Computed values

Q: What does rVV10 give for trigonal Ti₂SSe₂Te (P3m1, #156)?
A: The volume of the conventional unit cell is 139.1 Å³, the number of formula units Z is 1 and the volume per atom is 23.19 Å³.

Q: What does r²SCAN give for tetragonal TiMo₄RuAs₄ (P4/m, #83)?
A: The unit-cell volume is 315.6 Å³ and the number of formula units Z is 2.